Calculated properties

formula	symmetry	functional	result
GeSiO4	F-43m	r²SCAN	unit cell volume (24 atoms) 449.5 Å³
K4ZnAsP	R3m	GGA-PBEsol	cell volume (hexagonal axes) 723.7 Å³; number of atoms in the cell 21
TiNb2WN4	P3m1	HSE	conventional cell volume 81.73 Å³; number of formula units Z 1
ZrNbNi6	P-6m2	r²SCAN	cell volume (8 atoms) 99.12 Å³; volume per atom 12.39 Å³
Hf2ZrTaSe2Te6	P1	HSE06+D3(BJ)	unit-cell volume 311.3 Å³; number of atoms in the cell 12; volume per atom 25.94 Å³
CsW(PO4)2	C2/m	r²SCAN	conventional cell volume 390.0 Å³; number of atoms in the cell 24
Ra2SrBr6	P-62m	GGA-PBEsol	conventional cell volume 292.8 Å³; number of atoms in the cell 9; volume per atom 32.53 Å³
Ti2Mo3	R-3m	HSE	cell volume V (hexagonal axes) 233.4 Å³; number of formula units Z 3
LaBiAl2O6	P4/mmm	GGA-PBE	cell volume (10 atoms) 109.7 Å³
Mg3Au2Zn	Cmmm	GGA-PBEsol	unit cell volume 206.9 Å³; number of formula units Z 2
GeSSe	P3m1	SevenNet-l3i5+D3(BJ) (machine-learned potential)	cell volume V (Z = 1) 60.76 Å³
KCo2Se2	Pnma	r²SCAN+rVV10	unit-cell volume (Z = 4) 405.0 Å³
Ba2BiNbO6	Pmm2	GGA-PBEsol	unit cell volume (10 atoms) 172.6 Å³
Ti2NbPd	P4/mmm	r²SCAN	unit cell volume 65.56 Å³; number of atoms in the cell 4
Ca6AgAuSn4	I4/mmm	r²SCAN	cell volume (24 atoms) 639.6 Å³; volume per atom 26.65 Å³
zinc germanium nitride	P3m1	PET-OMat-S (machine-learned potential)	unit cell volume 47.85 Å³; number of formula units Z 1
VGeO4	I-4	GGA-PBEsol	unit cell volume (Z = 2) 219.6 Å³; volume per atom 18.30 Å³
TiPd6In	P4/mmm	r²SCAN	volume of the conventional unit cell (Z = 1) 123.0 Å³
TiNbAl6	Cmmm	GGA-PBEsol	cell volume V (16 atoms) 250.0 Å³; volume per atom 15.63 Å³
MnNbBr6	R3	r²SCAN+U+rVV10	cell volume V (hexagonal axes) 697.7 Å³; number of atoms in the cell 24
Nb4Ru5Zn	P4/mmm	GGA-PBEsol	volume of the conventional unit cell 150.4 Å³; number of formula units Z 1
Sc2Ni3	Immm	r²SCAN	unit cell volume (Z = 2) 148.9 Å³; volume per atom 14.89 Å³
SrCaSn2O6	P4/mmm	GGA-PBE	unit-cell volume 139.6 Å³; number of atoms in the cell 10
Mg2Ni10As3P	C2	HSE	cell volume V 412.6 Å³; number of formula units Z 2; volume per atom 12.89 Å³
Bi2LaAlO6	P4/mmm	r²SCAN	conventional cell volume 144.3 Å³; number of atoms in the cell 10
PtMg7	Fm-3m	GGA-PBEsol	cell volume (Z = 4) 627.6 Å³
CrAu3	Pm-3m	GGA-PBEsol	unit-cell volume (Z = 1) 66.10 Å³
MgHg3Ti2Se8	C2	PET-OMAD-S+D3(BJ) (machine-learned potential)	volume of the conventional unit cell 696.9 Å³; number of atoms in the cell 28
orthorhombic SrCuO2	-	r²SCAN	volume of the conventional unit cell (Z = 4) 228.0 Å³
Ga3SeS2	C2/m	r²SCAN	conventional cell volume 779.8 Å³; number of atoms in the cell 24
Li2MnBr6	P-31m	r²SCAN+U+rVV10	unit cell volume (9 atoms) 225.6 Å³; volume per atom 25.07 Å³
WMoS4	R3m	r²SCAN+rVV10	unit cell volume (hexagonal axes) 325.3 Å³; number of formula units Z 3; volume per atom 18.07 Å³